{"formula": "orthorhombic MoCo₃Si₈", "sg": "Cmmm", "xc": "GFN1-xTB (tight binding)", "unit cell volume [Å³]": 360.2, "number of atoms in the cell": 24, "volume per atom [Å³]": 15.01}